Simulation summary

When intermetallic Sr$_3$Ir$_2$Ga$_4$ (space group C2/m, no. 12) is calculated with DFT-r2SCAN, the states at the Fermi level is 0.54 per eV per atom.
When the (010) surface of Ti3Sn (space group Cmcm) (ending in Ti over Sn) is calculated with DFT-r2SCAN, the surface energy is 1.52 J/m².